Compound, Symmetry, Functional, Result
RuTiO4, No. 113, SevenNet-0 (machine-learned potential), volume of the unit cell 131.1 Å³; number of atoms in the cell 12
CdInGaSe2Te2, C2, HSE06, unit cell volume 442.1 Å³; number of atoms in the cell 14
NaRbCO3, No. 156, PET-OMAD-S (machine-learned potential), cell volume V (Z = 2) 189.4 Å³; volume per atom 15.78 Å³
Sn3SSe2, No. 65, LDA, unit cell volume 597.7 Å³; number of formula units Z 4
NbTiZrSb, No. 139, PBEsol, conventional cell volume (16 atoms) 304.6 Å³
Co2La2GeSi, No. 99, MACE-MPA-0 (machine-learned potential), unit cell volume 121.9 Å³; number of atoms in the cell 6
Na3Li(SO4)2·6H2O, No. 161, B3LYP, unit cell volume (hexagonal axes) 1914 Å³; number of formula units Z 6
Fe2K3Br8, No. 2, r2SCAN+U+rVV10, unit cell volume 429.0 Å³; number of formula units Z 1